Task: estimate the DFT (r2SCAN) result for Sc9Os6Te2 (P4mm).
Answer: formation energy -0.58 eV/atom

Q: What does r²SCAN+rVV10 with HSE06 band edges give for O on the Sb site in Ba₄Sb₄Ti (#137) (at the chemical potential limit most favorable to the defect)?
A: The formation energy with Fermi level at valence band top (charge +1) is 1.68 eV, the formation energy with Fermi level at valence band top (charge 0) is 2.61 eV and the formation energy with Fermi level at valence band top (charge -1) is 3.82 eV.

Task: estimate the DFT (r2SCAN) result for TiIr3 (P63/mmc).
Answer: density of states within about 0.2 eV of the Fermi level 0.748 states/eV per atom

Task: estimate the r²SCAN+U result for Br₄I₂NpTl₂ (#12).
Answer: energy above hull 40 meV/atom and density 5.77 g/cm³

Q: What does r²SCAN+U give for CrF₆Fr₂Rb (#225)?
A: The volume is 19.9 Å³/atom.

Task: estimate the r²SCAN with spin–orbit coupling result for C₈HCsN₄O₂ (#2).
Answer: undoped Seebeck coefficient with scattering by density of states (900 K) 970 μV/K

Q: What does r²SCAN+rVV10 give for Cl₁₄KZr (#1)?
A: The field gradient Vzz (K) is 0.56 ×10²¹ V/m², the field gradient's asymmetry (K) is 0.14, the quadrupole coupling size (K) is 0.819 MHz, the highest NQR line (K) is 0.411 MHz, the field gradient Vzz (Zr) is 3.44 ×10²¹ V/m² and the field gradient's asymmetry (Zr) is 0.56.

Q: What does DFT (r2SCAN) give for SrSc2O4 (Pnma)?
A: The bulk modulus is 155 GPa.